Co3N (space group P6322), +1.5% uniaxial strain along [0001], other dimensions held; PBEsol+DMFT; coefficient of the T-linear term in the electronic heat capacity 46.36 mJ/(mol K²)
cobalt digermanide (CoGe2) (space group No. 225); PBEsol+DMFT; coefficient of the T-linear term in the electronic heat capacity 3.513 mJ/(mol K²)